Simulation summary

- Cu$_{2}$BaO$_{4}$ (P4/mnc): HSE06+D3 cell volume V 212.7 Å³, number of formula units Z 2
- AgMn3O8 (C2/m): r2SCAN+U cell volume V (Z = 2) 299.3 Å³
- SnSi$_{7}$ (P2$_{1}$/m): MACE-MPA-0 (machine-learned potential) cell volume V 352.6 Å³, number of formula units Z 2
- SrNa$_{2}$GeCl$_{6}$ (R3): MACE-MPA-0 (machine-learned potential) cell volume V (hexagonal axes) 841.1 Å³, number of atoms in the cell 30, volume per atom 28.04 Å³
- CdZn3S4 (P3m1): PBEsol cell volume V 327.7 Å³, number of formula units Z 2
- AlGa$_{2}$InO$_{6}$ (C2/c): HSE06 cell volume V 440.4 Å³, number of formula units Z 4
- Al$_{2}$Ti (I4$_{1}$/amd): r²SCAN cell volume V (24 atoms) 376.8 Å³
- Zn2SmNd (Fm-3m): r²SCAN cell volume V 407.1 Å³, number of formula units Z 4, volume per atom 25.44 Å³
- Mo$_{3}$Ti$_{3}$C$_{4}$ (P3m1): HSE06 cell volume V (Z = 1) 120.8 Å³, volume per atom 12.08 Å³
- CrV$_{3}$Hf$_{2}$ (R$\bar{3}$m): PBEsol cell volume V (hexagonal axes, 18 atoms) 276.2 Å³
- Al$_{2}$GaBSb$_{4}$ (P3m1): PBEsol cell volume V (Z = 1) 208.7 Å³
- AgAlO2 (Pna21): r²SCAN cell volume V (16 atoms) 203.5 Å³
- IrRuO4 (Cmmm): PBE cell volume V 129.6 Å³, number of formula units Z 2
- 4H-silicon carbide: RPBE cell volume V 85.30 Å³, number of formula units Z 4
- Cs$_{2}$SbCl$_{4}$F$_{2}$ (P$\bar{1}$): r2SCAN+rVV10 cell volume V 247.5 Å³, number of formula units Z 1, volume per atom 27.50 Å³
- AlInCl$_{4}$ (Pnma): r2SCAN+rVV10 cell volume V 676.3 Å³, number of formula units Z 4, volume per atom 28.18 Å³
- Ba2C20F3 (Pmmm): r²SCAN cell volume V (Z = 1) 326.0 Å³
- Ag2Au6InSb (C2): HISS cell volume V (Z = 2) 371.3 Å³
- ScYBr$_{4}$Cl$_{2}$ (C2/m): r2SCAN+rVV10 cell volume V (Z = 2) 484.6 Å³, volume per atom 30.29 Å³
- Zn$_{3}$AuCa$_{2}$ (Cm): r²SCAN cell volume V (Z = 2) 250.6 Å³
- GeMoTe$_{3}$ (R$\bar{3}$): rVV10 cell volume V (hexagonal axes) 881.3 Å³, number of atoms in the cell 30
- SnTi$_{2}$N (R3m): r²SCAN cell volume V (hexagonal axes) 171.2 Å³, number of formula units Z 3
- silica (P2$_{1}$2$_{1}$2$_{1}$): non-SCC DFTB (tight binding) cell volume V (24 atoms) 324.4 Å³, volume per atom 13.51 Å³
- Ga$_{3}$Cd (P4/mmm): PBEsol cell volume V 75.26 Å³, number of formula units Z 1
- tetragonal lithium lutetium fluoride: r2SCAN+U cell volume V 274.3 Å³, number of atoms in the cell 24
- GaPO4 (R-3): r²SCAN cell volume V (hexagonal axes, 108 atoms) 2534 Å³
- copper iron selenide (Pna2$_{1}$): r²SCAN cell volume V 338.4 Å³, number of formula units Z 4
- CdMgTe$_{2}$ (R3m): r²SCAN cell volume V (hexagonal axes) 413.6 Å³, number of formula units Z 3
- delta-WN (P-6m2): r²SCAN cell volume V 20.37 Å³, number of formula units Z 1
- Co$_{7}$Ge (Cmmm): r²SCAN cell volume V 180.3 Å³, number of atoms in the cell 16
- AuCu3-type Sn$_{3}$Y: PBE cell volume V (Z = 1) 105.5 Å³
- GaAuZr$_{2}$ (P4/mmm): LDA cell volume V (4 atoms) 72.04 Å³